HSE06 predicts that triclinic C$_{2}$In$_{12}$NP$_{3}$ (No. 1) ((001)-plane biaxial strain: +2.4%) has a calculated electronic band gap of 0.00 eV.
HSE06 gives cubic AgSn$_{2}$ (No. 225) ((111)-plane biaxial strain: +0.8%) a lowest Γ-point phonon frequency excluding acoustic modes (imaginary reported as negative) of 82.48 cm^-1.
r2SCAN+U and PBEsol+U gives triclinic La$_{5}$Mo$_{4}$O$_{16}$ (No. 1) a maximum polar LO phonon wavenumber of 755 cm^-1.
a fit to the RPA's screening (on r2SCAN's bands) gives chalcopyrite GaLiTe$_{2}$ (No. 122) a screening parameter of 1.12 Å⁻¹.
HSE06 predicts that a Sm-for-W substitution in hexagonal MoS$_{4}$Se$_{2}$W$_{2}$ (No. 187) (remark: further charges may be stable; 4f levels left out) has an E(0/1−) - E$_{VBM}$ of 0.24 eV and an E$_{CBM}$ - E(0/1−) of 1.23 eV.
r2SCAN+rVV10 gives KNbO(SeO3)2 (Cmc21) a formation energy of -1.75 eV/atom.
r2SCAN and r2SCAN+rVV10 gives triclinic InPSSe$_{3}$ (No. 1) an electronic contribution to the dielectric constant of 6.32, a vibrational part of the static dielectric constant of 3.32, a refractive index of 2.51, a birefringence magnitude of 0.123, a below-bandgap Fresnel reflectance of 0.185 and an α$_{e}$ of 24.6 Å³ per formula unit.
r²SCAN gives tetragonal AuPd$_{2}$Zn$_{5}$ (No. 139) a bulk modulus K of 131 GPa.
r²SCAN predicts that orthorhombic Co$_{3}$Y$_{2}$ (No. 71) has a G of 36.9 GPa, a Young modulus of 97.9 GPa, a Poisson ratio (ν) of 0.33, a volumetric mass density of 6.58 g/cm³, a bulk modulus B of 93.7 GPa and a universal anisotropy of 0.63.
r²SCAN gives orthorhombic Rh$_{2}$Sn (No. 62) (remark: metallic, and in good metals electrons carry most of the heat) a Pugh's ductility index (B/G) of 2.94, a longitudinal acoustic velocity of 5.02 km/s, a shear-wave speed c$_{s}$ of 2.43 km/s, a mean sound speed of 2.73 km/s, a Debye temperature (Θ$_{D}$) of 324 K and a κ$_{min}$ of 0.87 W/m·K.
r²SCAN gives rhombohedral Ag$_{2}$Au$_{4}$CaGa (No. 166) an average Bader volume of Ca of 12.1 Å3, an average Bader volume of Ag of 17.5 Å3, an average Bader volume of Au of 22.1 Å3 and an average Bader volume of Ga of 13.0 Å3.
r2SCAN+rVV10 with HSE06 band edges gives Se vacancy in 2H-WSe2 (P63/mmc) an E(0/1−) - E$_{VBM}$ of 1.16 eV and an E$_{CBM}$ - E(0/1−) of 0.34 eV.
r²SCAN predicts that tetragonal Ba$_{2}$Ga$_{4}$Pt$_{3}$Zn (No. 115) has a PDOS(E$_{F}$) of barium 5d orbitals per eV per atom of Ba of 0.54, a PDOS(E$_{F}$) of platinum 5d orbitals per eV per atom of Pt of 0.27, a PDOS(E$_{F}$) of zinc 3d orbitals per eV per atom of Zn of 0.014, a PDOS(E$_{F}$) of gallium 4s orbitals per eV per atom of Ga of 0.059 and a PDOS(E$_{F}$) of gallium 4p orbitals per eV per atom of Ga of 0.62.
r²SCAN gives ErYO2Te (P21/m) an electron effective mass of 0.65 mₑ.
r2SCAN+rVV10 predicts that Sr2SiSe4 (Ama2) (at 300 K) has a phononic part of the thermal conductivity of 0.67 W/m·K, a lattice thermal conductivity without isotope scattering of 0.70 W/m·K, a lattice thermal conductivity at a grain size of 100 nm of 0.59 W/m·K, a lattice thermal diffusivity (D$_{lat}$) of 0.49 mm²/s, a constant-volume heat capacity of 1.37 MJ/(m³ K) and a specific-heat-weighted anharmonic phonon linewidth in percent of frequency of 3.5.
r2SCAN+U predicts that monoclinic Bi$_{2}$CoNiO$_{6}$ (No. 14) has a logarithmic volume derivative of the magnetic moment of 1.76 and a bulk modulus B of 171 GPa.
r²SCAN predicts that triclinic K$_{2}$Nb$_{4}$O$_{11}$ (No. 2) has a formation energy of -2.80 eV/atom.
r2SCAN+rVV10 with HSE06 band edges predicts that P63/mmc InSe(0001) on P63/mmc BaAgP(0001) has a valence band step from the substrate to the film of -1.65 eV and a conduction band step from the substrate to the film of -1.26 eV.
r2SCAN+SOC gives hexagonal Al$_{3}$LaMn$_{2}$ (No. 191) a net spin magnetization of 0.74 T.
SevenNet-0 (machine-learned potential) predicts that orthorhombic NbO$_{8}$SbSc$_{2}$ (No. 65) (at the lattice parameters of Sc$_{2}$BiSbO$_{8}$) has a Hill shear modulus of 77.23 GPa, a VRH Young's modulus of 196.8 GPa, a Poisson's ratio (Voigt–Reuss–Hill average) of 0.274, a longitudinal wave velocity of the polycrystalline aggregate of 7.289 km/s, a transverse sound velocity v$_{t}$ of the polycrystalline aggregate of 4.065 km/s and a θ$_{D}$ from elastic constants of 575.9 K.
HISS predicts that thortveitite-type As$_{2}$Co$_{2}$O$_{7}$ has a lowest Γ-point phonon frequency excluding acoustic modes (imaginary reported as negative) of -405.1 cm^-1.
r2SCAN+U+rVV10 predicts that Co3(AsO4)2·8H2O (C2/m) has a n(As 4p) per atom summed over filled states of 1.2, a barycentre of the filled part of the As 4p band referenced to the valence band edge E$_{v}$ of -5.52 eV, a n(O 2p) per atom summed over filled states of 5.0 and a barycentre of the filled part of the O 2p band referenced to the valence band edge E$_{v}$ of -4.17 eV.
r²SCAN predicts that tetragonal GeMgP$_{2}$ (No. 115) has a ν of the strongest IR band of 391 cm^-1, an I$_{IR}$ of the strongest band of 532 km/mol, a total IR intensity of 1537 km/mol and a maximum polar LO phonon wavenumber of 438 cm^-1.
rVV10 gives alpha-Bi$_{2}$O$_{5}$Se (No. 39) ((001)-plane biaxial strain: +3%) a strain energy of 7.203 meV/atom and a mean biaxial stress (tension positive) of 2.143 GPa.